- LiHgGaTe3 [C2221, No. 20]: r²SCAN+rVV10 mean atomic volume 31.1 A^3/atom
- Sr2CeO4 [Pnma, No. 62]: r²SCAN mean atomic volume 16.1 A^3/atom
- Ta3Nb2Zn [P4/mmm, No. 123]: r²SCAN mean atomic volume 17.3 A^3/atom
- AlWSiON3 [P3m1, No. 156]: r²SCAN mean atomic volume 10.8 A^3/atom
- Cu2VS2 [P-3m1, No. 164]: r²SCAN+rVV10 mean atomic volume 14.7 A^3/atom
- Y2MnZn4Ga3 [P-4m2, No. 115]: HISS mean atomic volume 18.5 A^3/atom
- Ba2SrMoO6 [Fm-3m]: r²SCAN mean atomic volume 15.9 A^3/atom
- BaCuSn2 [Cmcm, No. 63]: r²SCAN mean atomic volume 27.4 A^3/atom
- Ba2YAgO4 [P4/mmm]: rSCAN mean atomic volume 20.1 A^3/atom
- TiNbCo5Al [Pmm2, No. 25]: r²SCAN mean atomic volume 11.9 A^3/atom
- ZrWS2Te2 [P3m1], at 6 GPa: LDA mean atomic volume 20.2 A^3/atom
- ZrP2O6F2 [P-3m1]: SevenNet-0+D3(BJ) (machine-learned potential) mean atomic volume 13.7 A^3/atom
- B2Al3As5 [I-4m2, No. 119]: r²SCAN+D3(BJ)+SOC mean atomic volume 18.7 A^3/atom
- V5O8 [Pbca, No. 61]: r²SCAN+U mean atomic volume 9.9 A^3/atom
- ZrNb2 [Fmmm, No. 69]: r²SCAN mean atomic volume 19.7 A^3/atom
- RbMgAuS2 [Cmme, No. 67]: MACE-MPA-0 (machine-learned potential) mean atomic volume 27.7 A^3/atom